Simulation summary

## Cs2Cu2HfSe4 (C2)
hybrid DFT (HSE06) results
total energy with respect to the C222 configuration with 100% unlike-atom pairs: 134.6 meV atom⁻¹